First-principles data

We ran PBE on molybdenum phosphide (MoP) in P6₃/mmc and found that its unit cell volume (Z = 4) is 116.4 Å³ and its volume per atom is 14.55 Å³. We ran SevenNet-0 (machine-learned potential) on TaC in P-62m and found that its unit cell volume is 72.81 Å³ and its number of atoms in the cell is 6.